S4Sr2Th (space group No. 55)
functional: r²SCAN+rVV10
conventional cell volume: 384.7 Å³
number of atoms in the cell: 14

CGa4 (space group No. 215)
functional: DFT-r2SCAN
volume of the unit cell (Z = 1): 79.29 Å³
volume per atom: 15.86 Å³

La2O2Se (space group P-3m1)
functional: vdW-DF-cx
unit-cell volume (Z = 1): 102.5 Å³

C4N5S3 (space group P-1)
functional: rVV10
unit cell volume: 325.2 Å³
number of atoms in the cell: 24

BFe4Sm (space group No. 191)
functional: DFT-r2SCAN
volume of the conventional unit cell (Z = 2): 160.9 Å³
volume per atom: 13.41 Å³

H4Na2Pt (space group No. 139)
functional: DFT-r2SCAN
volume of the unit cell (14 atoms): 178.4 Å³

Ca2ScNbO6 (space group Fm-3m)
functional: SCAN+rVV10
volume of the unit cell: 509.8 Å³
number of atoms in the cell: 40

GeSi3 (space group No. 63)
functional: SCAN+rVV10
unit cell volume: 327.0 Å³
number of formula units Z: 4
volume per atom: 20.44 Å³

Ra4YMn3O12 (space group R-3m)
functional: r²SCAN+U
unit cell volume (hexagonal axes, Z = 3): 867.0 Å³

IK2Tl (space group No. 166)
functional: DFT-HSE06
unit-cell volume (hexagonal axes): 540.6 Å³
number of formula units Z: 3

Sr2Zn6In (space group P-3m1)
functional: DFT-HSE06
cell volume (Z = 1): 197.7 Å³

Ca3NP (space group No. 221)
functional: DFT-PBE
unit-cell volume: 105.1 Å³
number of atoms in the cell: 5